We ran HSE06+D3 on triclinic AgNCO [P-1, no. 2] and found that its relative energy E_rel (reference: Cmcm ordering) is 27.68 meV per atom.